Q: What does MACE-MPA-0 (machine-learned potential) give for MnNbC2 in P63/mmc?
A: The volume of the conventional unit cell (8 atoms) is 78.84 Å³.

Task: estimate the PET-OMat-S (machine-learned potential) result for NiAs-type VP in P63/mmc.
Answer: unit cell volume (4 atoms) 53.07 Å³ and volume per atom 13.27 Å³

Task: estimate the r²SCAN result for Hf3Ru3SiP2 in P-62m.
Answer: unit cell volume (9 atoms) 135.6 Å³

Q: What does HSE give for V6CrOs5 in Immm?
A: The unit-cell volume is 314.8 Å³ and the number of formula units Z is 2.

Q: What does optB86b-vdW give for TlCoF3 in P4/mmm?
A: The unit-cell volume (Z = 1) is 69.87 Å³.

Q: What does r²SCAN give for Ca4SnTe5 in I4/mmm?
A: The volume of the unit cell is 652.5 Å³ and the number of atoms in the cell is 20.

Q: What does HSE12s give for Ag7Sn in Fm-3m?
A: The conventional cell volume (32 atoms) is 590.3 Å³.

Task: estimate the revTPSS result for CrCo2 in P63/mmc.
Answer: conventional cell volume 62.16 Å³ and number of formula units Z 2

Q: What does SevenNet-0 (machine-learned potential) give for α-WO3 in P4/nmm?
A: The unit cell volume (8 atoms) is 115.6 Å³.

Q: What does r²SCAN give for In2GaAlSb4 in P-4m2?
A: The unit-cell volume (8 atoms) is 256.7 Å³.

Task: estimate the PET-MAD-S 1.6+D3(BJ) (machine-learned potential) result for Rb2TeCl6 in I4/m.
Answer: unit cell volume (18 atoms) 526.4 Å³ and volume per atom 29.24 Å³

Q: What does PBE+U give for Sr3BiCoO6 in R-3c?
A: The unit-cell volume (hexagonal axes) is 958.3 Å³, the number of formula units Z is 6 and the volume per atom is 14.52 Å³.

Q: What does SevenNet-l3i5 (machine-learned potential) give for CuVAsO6 in Cc?
A: The cell volume is 488.1 Å³ and the number of atoms in the cell is 36.

Q: What does DFT-LDA give for InAlN2 in R-3m?
A: The unit cell volume (hexagonal axes, 12 atoms) is 122.4 Å³ and the volume per atom is 10.20 Å³.

Task: estimate the GGA-PBEsol result for LaPtSnSi in Cmcm.
Answer: unit cell volume 352.1 Å³, number of atoms in the cell 16 and volume per atom 22.01 Å³

Task: estimate the BLYP result for YLaSi2 in Amm2.
Answer: volume of the conventional unit cell 200.0 Å³ and number of atoms in the cell 8

Task: estimate the r2SCAN+rVV10 result for Eu3BrCl5 in P3m1.
Answer: unit cell volume 253.6 Å³ and number of atoms in the cell 9

Q: What does GGA-PBEsol give for TiAg in Pmma?
A: The cell volume is 65.24 Å³ and the number of atoms in the cell is 4.

Q: What does r²SCAN give for Mg2Pd4In3 in P-3m1?
A: The volume of the unit cell is 157.1 Å³ and the number of formula units Z is 1.

Task: estimate the r2SCAN+rVV10 result for Ta3NbNi16Al4 in P-43m.
Answer: unit cell volume 288.7 Å³ and number of formula units Z 1

Task: estimate the PBE+D3(BJ) result for HfSSe in P-3m1.
Answer: cell volume 137.1 Å³ and number of atoms in the cell 6

Q: What does SevenNet-l3i5 (machine-learned potential) give for AlGaI6O18 in P3?
A: The volume of the conventional unit cell is 393.4 Å³ and the number of formula units Z is 1.

Q: What does SevenNet-l3i5 (machine-learned potential) give for Sc3AlN4 in Cmmm?
A: The unit cell volume is 174.3 Å³ and the number of atoms in the cell is 16.

Task: estimate the r²SCAN result for Y4O4S3 in Amm2.
Answer: unit cell volume (Z = 2) 372.0 Å³

Task: estimate the GGA-PBE result for Pd6InPb in P4/mmm.
Answer: cell volume 136.9 Å³, number of atoms in the cell 8 and volume per atom 17.11 Å³

Task: estimate the r²SCAN result for LiV2O4 in Fd-3m.
Answer: volume of the conventional unit cell (Z = 8) 555.5 Å³

Q: What does MACE-MPA-0 (machine-learned potential) give for MnSiN2 in Pna21?
A: The cell volume is 177.5 Å³ and the number of atoms in the cell is 16.

Q: What does r²SCAN give for Y2MnCu3Ga4 in P-4m2?
A: The volume of the conventional unit cell is 171.9 Å³, the number of formula units Z is 1 and the volume per atom is 17.19 Å³.

Q: What does r2SCAN+D3(BJ) give for HBr phase III in Cmc21?
A: The volume of the conventional unit cell is 177.4 Å³ and the number of atoms in the cell is 8.

Q: What does r2SCANh give for CdZnAs4 in F222?
A: The cell volume V (24 atoms) is 558.5 Å³.

Task: estimate the r²SCAN result for Pb7TeO13 in R3m.
Answer: cell volume V (hexagonal axes) 970.2 Å³, number of formula units Z 3 and volume per atom 15.40 Å³

Task: estimate the BEEF-vdW result for A15 V3Sn in Pm-3n.
Answer: unit cell volume (Z = 2) 122.5 Å³ and volume per atom 15.31 Å³